DFT results

crystal  symmetry  functional  remark  result
Ba6SbAsCl2Br4  I4/mmm  DFT-LDA  -  conventional cell volume (28 atoms) 1082 Å³
NbZn2In  #123  DFT (r2SCAN)  -  conventional cell volume (Z = 1) 66.68 Å³; volume per atom 16.67 Å³
CsKLi2Sn2S4  Cm  DFT (r2SCAN)  -  conventional cell volume 561.6 Å³; number of atoms in the cell 20; volume per atom 28.08 Å³
ZnCo3Te4O12  P-1  MACE-MPA-0 (machine-learned potential)  not the ground state  conventional cell volume 253.6 Å³; number of atoms in the cell 20